{"compound": "Co2SnGe (cobalt tin germanide)", "space_group": "P21/c, #14", "method": "r2SCAN", "cell volume V [Å³]": 236.3, "number of formula units Z": 4, "volume per atom [Å³]": 14.77}